DFT results

Task: estimate the DFT-r2SCAN result for tetragonal CaIrGe3 (space group #107).
Answer: formation energy from the elements -0.54 eV/atom

Q: What does r²SCAN+rVV10 give for TiSnF6 (space group R-3)?
A: The formation energy from the elements is -3.19 eV/atom.